Calculated properties

| Formula | Space group | Case | Functional | Remark | Energy of NH3's fragments side by side in r2SCAN [eV] |
|---|---|---|---|---|---|
| Zr₄ScN₄ | I4/m, #87 | (310) surface | DFT (r2SCAN) | on (310), next to Sc and Zr | -2.15 |